Computed values

* tetragonal K2Y2Bi2S (space group I4/mmm, no. 139): r2SCAN+rVV10 conventional cell volume 490.6 Å³, number of formula units Z 2, volume per atom 35.04 Å³
* tetragonal CeLaTa2Se2 (space group P4mm, no. 99): MS2 cell volume 151.9 Å³, number of atoms in the cell 6
* tetragonal strontium iron arsenide (SrFe2As2) (space group I4/mmm, no. 139): MACE-MPA-0 (machine-learned potential) unit cell volume (10 atoms) 180.2 Å³
* hexagonal BaLiP (space group P63/mmc, no. 194): PET-OMat-S (machine-learned potential) unit-cell volume (Z = 2) 155.1 Å³